DFT results

When monoclinic Hf3AlN5 (space group P21/m, monoclinic) is calculated with r2SCAN, the density is 9.40 g/cm³, the energy above competing phases is 27 meV/atom and the cohesive energy is 6.97 eV/atom.
When trigonal ZrCuKCl6 (space group P-31c, trigonal) is calculated with r2SCAN+rVV10, the field gradient Vzz (Cl) is -4.69 ×10²¹ V/m², the field gradient's asymmetry (Cl) is 0.89, the quadrupole coupling size (Cl) is 9.26 MHz and the highest NQR line (Cl) is 5.20 MHz.
We ran r2SCAN+rVV10 on ZrO2-SiO2 glass (41 mol% SiO2, balance ZrO2) (remark: a learned potential made the glass; this method failed its lab check; its conductivities tend to be low) and found that its Allen-Feldman thermal conductivity at 300 K is 0.812 W/(m K) and its thermal diffusivity at 300 K is 0.376 mm²/s.
When Cl on O's site in anti-CdCl2-type Cs2O (space group R-3m) is calculated with HSE06, the transition level above valence band (+1/0) is 2.21 eV and the transition level below conduction band (+1/0) is 0.05 eV.
We ran r2SCAN on Tl3Sc(BO3)2 (space group P-3m1) and found that its nearest neighbours (B–O) is 1.38 Å, its nearest neighbours (Sc–O) is 2.10 Å and its nearest neighbours (Tl–O) is 2.79 Å.
We ran HSE12s on wolframite-type scandium tantalate (space group P2/c, monoclinic) and found that its lowest optical phonon at the zone centre (negative if imaginary) is 123.2 cm⁻¹.
When monoclinic VCs3O3Se (space group P21/m, monoclinic) is calculated with r2SCAN+rVV10, the electron mass (along b) is 3.1 m_e, the electron mass (at 23° from a) is 3.4 m_e and the electron mass (at 5° from [101]) is 6.2 m_e.
When a neutral vacant Nb site (VNb) in hexagonal Pt3Nb5 (space group P63/mcm, hexagonal) (under niobium-rich conditions) is calculated with r2SCAN, the defect formation energy is 1.68 eV.
When D019 Ir3W is calculated with PBEsol, the density of states within about 0.4 eV of the Fermi level is 0.553 states/eV per atom.
We ran N12 on tetragonal GaAgPtPd (space group I4/mmm, tetragonal) and found that its volume is 15.2 Å³ per atom.
Experimentally, Au (Fm-3m) has a resistivity of 2.35 μΩ cm (fcc, 293 K). We ran PBEsol on fcc gold and found that its resistivity at 300 K is 2.4 μΩ cm.
We ran HSE06 on a Mg-for-Cu substitution (MgCu) in hexagonal CuLa3GeS7 (space group P63, hexagonal) and found that its transition level above valence band (+1/-1) is 2.52 eV and its transition level below conduction band (+1/-1) is 0.19 eV.